First-principles data

Formula & Symmetry & Case & Theory & Remark & Maximum host-atom displacement [Å] \\
\hline
Z phase (CrNNb) & - & neutral native nitrogen interstitial, supercell size: 24 atoms & r2SCAN meta-GGA & - & 0.275 \\
Mn3WO6 & R-3 & neutral Mn interstitial, 40-atom cell & HSE06 hybrid DFT & not the ground state & 0.520 \\
Hf2Zr2TiSe10 & P3m1 & neutral O interstitial, 45-atom cell & r²SCAN+D3(BJ) & - & 2.548 \\